formula	space group	functional	result
Rb₈Br₅Cl₃	R-3m, no. 166	r2SCAN+rVV10	average QTAIM atomic volume of Rb 29.4 Å3; average QTAIM atomic volume of Br 48.1 Å3; average QTAIM atomic volume of Cl 41.2 Å3
Co₂PdPtGe₂	P4mm, no. 99	r2SCAN	average QTAIM atomic volume of Co 10.8 Å3; average QTAIM atomic volume of Pd 16.2 Å3; average QTAIM atomic volume of Pt 18.9 Å3; average QTAIM atomic volume of Ge 12.8 Å3
BaRhIrGa2	I-4m2	r2SCAN	average QTAIM atomic volume of Ba 24.6 Å3; average QTAIM atomic volume of Rh 20.7 Å3; average QTAIM atomic volume of Ir 23.9 Å3; average QTAIM atomic volume of Ga 17.1 Å3
C₂₀H₁₆Cu₂N₄O₂₁V₈	P-1, no. 2	r2SCAN+rVV10	average QTAIM atomic volume of N 12.8 Å3; average QTAIM atomic volume of H 5.7 Å3; average QTAIM atomic volume of Cu 10.1 Å3; average QTAIM atomic volume of V 7.8 Å3; average QTAIM atomic volume of C 10.1 Å3; average QTAIM atomic volume of O 17.0 Å3
LaAg2GeSi	I4mm	r2SCAN	average QTAIM atomic volume of La 22.3 Å3; average QTAIM atomic volume of Ag 19.7 Å3; average QTAIM atomic volume of Ge 21.3 Å3; average QTAIM atomic volume of Si 18.6 Å3
Au₃Zn₅	C2/m, no. 12	r2SCAN	average QTAIM atomic volume of Au 21.2 Å3; average QTAIM atomic volume of Zn 12.6 Å3
CaScAs	I4/mmm	r2SCAN	average QTAIM atomic volume of Ca 15.2 Å3; average QTAIM atomic volume of Sc 17.3 Å3; average QTAIM atomic volume of As 38.9 Å3
C₂₂H₃₄N₂Ni₂O₂₀	P-1, no. 2	r2SCAN+rVV10	average QTAIM atomic volume of N 10.3 Å3; average QTAIM atomic volume of H 3.5 Å3; average QTAIM atomic volume of Ni 9.4 Å3; average QTAIM atomic volume of C 8.1 Å3; average QTAIM atomic volume of O 16.7 Å3
YAu₄Bi	P6/mmm, no. 191	r2SCAN	average QTAIM atomic volume of Y 14.5 Å3; average QTAIM atomic volume of Au 22.5 Å3; average QTAIM atomic volume of Bi 24.6 Å3
K₃Sb₂	C2/c, no. 15	r2SCAN+rVV10	average QTAIM atomic volume of K 24.5 Å3; average QTAIM atomic volume of Sb 58.7 Å3
Cs₂KPuO₅	Immm, no. 71	r2SCAN+U	average QTAIM atomic volume of Cs 34.1 Å3; average QTAIM atomic volume of K 21.9 Å3; average QTAIM atomic volume of Pu 12.9 Å3; average QTAIM atomic volume of O 16.4 Å3
RbIn2NpCl6	R3	r2SCAN+U	average QTAIM atomic volume of Rb 28.1 Å3; average QTAIM atomic volume of In 34.1 Å3; average QTAIM atomic volume of Np 21.8 Å3; average QTAIM atomic volume of Cl 36.2 Å3
SrCu₂Ga	R-3m, no. 166	r2SCAN	average QTAIM atomic volume of Sr 21.5 Å3; average QTAIM atomic volume of Cu 19.4 Å3; average QTAIM atomic volume of Ga 22.6 Å3
Ho₇Au₂Te₂	C2/m, no. 12	r2SCAN	average QTAIM atomic volume of Ho 21.1 Å3; average QTAIM atomic volume of Au 37.2 Å3; average QTAIM atomic volume of Te 38.5 Å3
MnRh₅Se₈	F-43m, no. 216	r2SCAN	average QTAIM atomic volume of Mn 15.1 Å3; average QTAIM atomic volume of Rh 16.8 Å3; average QTAIM atomic volume of Se 23.1 Å3
Hf₂ZrNiPd₃As₄	Pm, no. 6	r2SCAN	average QTAIM atomic volume of Hf 13.7 Å3; average QTAIM atomic volume of Zr 14.1 Å3; average QTAIM atomic volume of Ni 13.1 Å3; average QTAIM atomic volume of Pd 18.4 Å3; average QTAIM atomic volume of As 21.0 Å3
RbInI3	P-1	r2SCAN+rVV10	average QTAIM atomic volume of Rb 30.5 Å3; average QTAIM atomic volume of In 26.1 Å3; average QTAIM atomic volume of I 54.9 Å3
BaAcAlS₄	P2₁/m, no. 11	r2SCAN+rVV10	average QTAIM atomic volume of Ba 27.1 Å3; average QTAIM atomic volume of Al 4.8 Å3; average QTAIM atomic volume of Ac 24.1 Å3; average QTAIM atomic volume of S 32.3 Å3
Mo₉Se₁₁	P6₃/m, no. 176	r2SCAN	average QTAIM atomic volume of Mo 14.2 Å3; average QTAIM atomic volume of Se 29.6 Å3
Y₅Sn₃S	P6₃/mcm, no. 193	r2SCAN	average QTAIM atomic volume of Y 17.4 Å3; average QTAIM atomic volume of Sn 41.4 Å3; average QTAIM atomic volume of S 24.4 Å3
HoNi₄Cd	F-43m, no. 216	r2SCAN	average QTAIM atomic volume of Ho 14.2 Å3; average QTAIM atomic volume of Ni 13.2 Å3; average QTAIM atomic volume of Cd 16.7 Å3
KSb2O4H2Te2	R-3	r2SCAN	average QTAIM atomic volume of K 19.9 Å3; average QTAIM atomic volume of Sb 21.8 Å3; average QTAIM atomic volume of O 16.5 Å3; average QTAIM atomic volume of H 1.6 Å3; average QTAIM atomic volume of Te 38.1 Å3
MgPd2CuH	P4/mmm	r2SCAN	average QTAIM atomic volume of Mg 5.4 Å3; average QTAIM atomic volume of Pd 19.2 Å3; average QTAIM atomic volume of Cu 13.0 Å3; average QTAIM atomic volume of H 2.9 Å3
Sn₂Nb₂O₇	C2/m, no. 12	r2SCAN	average QTAIM atomic volume of Sn 20.0 Å3; average QTAIM atomic volume of Nb 10.2 Å3; average QTAIM atomic volume of O 13.8 Å3